Simulation summary

BaAu2 (I41/amd) by DFT-r2SCAN -> unscreened free-carrier plasma energy ħω_p 3.50 eV, minimum principal-axis bare plasma energy ħω_p,min 2.77 eV, lowest plasmon energy 7.37 eV, total solar absorptance of an opaque surface 52 %, fraction of daylight transmitted by a 10-nm-thick film 33 %, bandwidth of hyperbolic dispersion 0.00 eV
Ni4PtCu4 (I4/mmm) by r2SCAN with spin–orbit coupling -> magnetocrystalline anisotropy constant 1.33 MJ/m³, E_MAE 0.21 meV per magnetic atom
CaAl2Se4 (Cccm) by r2SCAN+rVV10 -> formation energy from the elements -1.40 eV/atom
ScHfNi2Al4 (Amm2) by DFT-r2SCAN (remark: metallic, and in good metals electrons carry most of the heat) -> Pugh's ratio B/G 1.52, longitudinal sound velocity 6.38 km s⁻¹, speed of sound (transverse waves) 3.77 km s⁻¹, v_m 4.18 km s⁻¹, Θ_D 499 K, κ_L,min 1.2 W m⁻¹ K⁻¹
Ca3Pd4Sn4 (I-43m) by DFT-r2SCAN -> ε″ (interband, 0.5 eV) 58, ε″ (interband, 0.75 eV) 28, ε″ (interband, 1 eV) 15, ε″ (interband, 1.25 eV) 22, ε″ (interband, 1.5 eV) 23, ε″ (interband, 2 eV) 14
TiRhPtZn (I-4m2) by DFT-r2SCAN -> lattice parameter along the a axis 4.043 Å, c lattice constant 6.984 Å
HfFeCo4 (F-43m) by HISS -> DOS near E_F (about ±0.2 eV) 0.281 states/eV per atom, spin polarisation near the Fermi level 23.78 %, maximum spin magnetic moment on a single atom 3.313 μB
2H-tungsten diselenide, Ru_W center, under the most favorable growth conditions for the defect by r2SCAN+rVV10 with HSE06 band edges -> formation energy in the +2 charge state with the Fermi level at the valence band maximum 1.14 eV, formation energy in the +1 charge state with the Fermi level at the valence band maximum 1.24 eV, formation energy in the 0 charge state with the Fermi level at the valence band maximum 1.81 eV, formation energy in the -1 charge state with the Fermi level at the valence band maximum 3.13 eV
Sc2CS (R-3m) by DFT-r2SCAN -> bulk modulus B_0 132 GPa
BaWO4 (barium tungstate) (Cmcm), hole carriers by HSE06 with spin–orbit coupling -> thermopower at 300 K for a doping level of 1e+18 cm⁻³ 738 uV/K, thermopower at 300 K for a doping level of 1e+19 cm⁻³ 540 uV/K, thermopower at 300 K for a doping level of 1e+20 cm⁻³ 348 uV/K, thermopower at 300 K for a doping level of 1e+21 cm⁻³ 184 uV/K
ScZr3Rh12 (P4/mmm) by DFT-r2SCAN -> avg. Bader charge (Sc) 1.61 e, avg. Bader charge (Zr) 1.76 e, avg. Bader charge (Rh) -0.57 e
complex perovskite Ca3MgNb2O9 by DFT-r2SCAN -> electron effective mass in a direction tilted 12 degrees from the a axis 1.1 m_e, electron effective mass along the b axis 1.7 m_e, electron effective mass m_e* at 12° from the (001) normal 2.0 m_e
Gd2O3(110) covered by Ba2Nb5O9(001) by r2SCAN+rVV10 -> shortest distance across the interface 2.02 Å, interface dipole Δ 1.12 eV
Ba2MgAu4Ga3 (P-4m2) by DFT-r2SCAN -> shortest Au–Ga bond length 2.65 Å, shortest Mg–Au bond length 2.72 Å, shortest Ba–Au bond length 3.48 Å
Hf3NbCN3 (Amm2), -1.5% biaxial strain in the (001) plane by DFT-r2SCAN -> longest C–neighbour distance in the first coordination sphere 2.225 Å, strain perpendicular to the (001) plane 0.655 %
LaRuRhB2 (F222) by DFT-r2SCAN -> electron occupation of the 4d subshell per rhodium atom 8.1, band center ε_4d − E_F of occupied Rh states -3.40 eV, electron occupation of the 2p subshell per boron atom 2.3, band center ε_2p − E_F of occupied B states -3.54 eV